Calculated properties

Ni8SiGe3 (P-6m2)
functional: DFT-PBE
unit cell volume: 140.7 Å³
number of formula units Z: 1

Ga5C4 (P-1, triclinic)
functional: DFT (r2SCAN)
unit cell volume (36 atoms): 851.0 Å³
volume per atom: 23.64 Å³

CSi3 (P-4m2)
functional: PET-MAD-S 1.6 (machine-learned potential)
unit cell volume: 115.8 Å³
number of formula units Z: 2

ternary skutterudite Ge3Ir2Se3 (R-3)
functional: r2SCAN+rVV10
unit cell volume (hexagonal axes, Z = 12): 1896 Å³
volume per atom: 19.75 Å³

Ge7Si2C (R3m, rhombohedral)
functional: PET-MAD-S 1.6 (machine-learned potential)
unit cell volume (hexagonal axes): 597.4 Å³
number of atoms in the cell: 30

TlCl (Pm-3m)
functional: PBE0
unit cell volume: 58.18 Å³
number of atoms in the cell: 2

Ba2ZnAsSb (Cmc21, orthorhombic)
functional: PET-OMat-S (machine-learned potential)
unit cell volume (20 atoms): 688.1 Å³

SrBiCuS2Se (Cmcm)
functional: PET-OMat-S (machine-learned potential)
unit cell volume (Z = 4): 585.7 Å³
volume per atom: 24.40 Å³

LaThN2Cl (P3m1, trigonal)
functional: r2SCANh
unit cell volume: 104.5 Å³
number of formula units Z: 1

CsBaAlF6 (R-3m, rhombohedral)
functional: DFT (r2SCAN)
unit cell volume (hexagonal axes): 877.0 Å³
number of formula units Z: 6

Sr3SnSe2S2 (Cm, monoclinic)
functional: r2SCAN+rVV10
unit cell volume (16 atoms): 456.5 Å³

InGa5As5Sb (P3m1)
functional: GFN1-xTB (tight binding)
unit cell volume: 300.1 Å³
number of atoms in the cell: 12

Zr2TaRu6Zn3 (Cmmm, orthorhombic)
functional: DFT (r2SCAN)
unit cell volume (Z = 2): 361.1 Å³
volume per atom: 15.05 Å³

V10Mo (C2/m, monoclinic)
functional: DFT (r2SCAN)
unit cell volume: 299.0 Å³
number of formula units Z: 2

Ra2ZnTeO6 (Fm-3m, cubic)
functional: DFT (r2SCAN)
unit cell volume: 567.5 Å³
number of formula units Z: 4

FeCoSi4 (Imma)
functional: DFT-PBE
unit cell volume: 620.7 Å³
number of formula units Z: 8